BaHfSe3 (Pnma) was studied in r2SCAN+rVV10, where its density equals 6.79 g/cm^3, its energy relative to the most stable decomposition products equals -33 meV/atom and its cohesive energy per atom equals 5.35 eV per atom.